Lu4Hf3O12(010) (P-1, triclinic), 12.1 Å film by r2SCAN meta-GGA -> VBM depth below vacuum 6.4 eV
LaI2Cl(110) (I4/m, tetragonal) by r2SCAN meta-GGA -> VBM depth below vacuum 6.8 eV
marcasite-type NiSe2 (Pnnm), (110) surface, ending in Se over Se and 2 Ni, from the bulk band edges by r2SCAN meta-GGA -> VBM depth below vacuum 5.8 eV
CaCr2(PO4)2(001) (P-1, triclinic), outermost layer a half layer of Cr, subsurface O and O, from the bulk band edges by r²SCAN+U -> VBM depth below vacuum 5.1 eV
MgB9N (R-3m), (01-12) surface, ending in 4 B over 2 B, from the bulk band edges by r2SCAN meta-GGA -> VBM depth below vacuum 6.4 eV
Sc2Se3, Y substituting for Sc in a sheet, 1 in 14 by r2SCAN meta-GGA -> VBM depth below vacuum 6.7 eV
ordered ZnTe0.5Se0.5(11-20) (R3m, rhombohedral) by r²SCAN+rVV10 -> VBM depth below vacuum 5.5 eV
sodium bis(oxalato)borate(100) (Cmcm, orthorhombic), outermost layer O, subsurface O and C, from the bulk band edges by r2SCAN meta-GGA -> VBM depth below vacuum 8.0 eV
nickel dioxide, nanosheet, two layers, turned 180°, O over O by TASK -> VBM depth below vacuum 8.5 eV
inverse spinel Zn2SnO4 (Imma), (101) surface, ending in half a plane of Zn over Zn and 4 O, from the bulk band edges by r2SCAN meta-GGA -> VBM depth below vacuum 5.2 eV [lab value: Zn2SnO4 (Fd-3m): surface ionisation energy = 7.94 eV]
Cd4TeSe2S (I-42m), (001) surface, ending in half a plane of Cd over TeS, from the bulk band edges by HSE06 hybrid DFT -> VBM depth below vacuum 5.8 eV
cerium oxytelluride(103) (I4/mmm, tetragonal) by r2SCAN meta-GGA -> VBM depth below vacuum 2.9 eV
Ba2CaUO6(001) (P21/c, monoclinic), outermost layer 2 O, subsurface CaU, from the bulk band edges by r2SCAN meta-GGA -> VBM depth below vacuum 4.4 eV
Wadsley–Roth Nb9VO25(120), outermost layer O, subsurface O, O and O, from the bulk band edges by HSE06 hybrid DFT -> VBM depth below vacuum 8.7 eV
Cs3(HSeO4)(SeO4) (P21/m, monoclinic), (101) slab, outermost layer 2 O (out of SeO2), subsurface Cs, Se (out of SeO2) and O, from the bulk band edges by HSE06 hybrid DFT -> VBM depth below vacuum 7.9 eV